First-principles data

NaCeP2O7 in #62 was studied in DFT-HSE06, where its calculated energy gap equals 4.72 eV.

Mn2FeIr2CoAl2 in #115 was studied in DFT-HSE06, where its calculated energy gap equals 0.00 eV.

Within DD-r2SCANH, KB3S5 in #1 is found to have a calculated energy gap of 4.46 eV.

Within r2SCANh, α-manganese monosulfide (using the r²SCAN-relaxed structure) is found to have a calculated energy gap of 2.71 eV.

Within DFT-r2SCAN, SrZnF4 in #14 is found to have a calculated energy gap of 5.23 eV.

Within DFT-r2SCAN, TlIr3Sb2Te6 in #12 is found to have a calculated energy gap of 0.15 eV.

HgHfGeO5 in #15 was studied in DFT-HSE06, where its calculated energy gap equals 3.53 eV.

TiGeO4 in I-4m2 (-2.4% biaxial strain in the (110) plane) was studied in PBEsol+U, where its calculated energy gap equals 2.65 eV.